DFT results

compound	space group	case	theory	calculated VBM–CBM gap [eV]
cubic YRu	Pm$\bar{3}$m	-1.5% strain applied along the [111] axis	GGA-PBEsol	0.00